DFT results

crystal, symmetry, functional, reflectance trough wavelength [nm], minimum reflectance of the dip [%]
Ca₂Pt₃AlSi₄, "P-4m2, #115", r2SCAN, 440, 33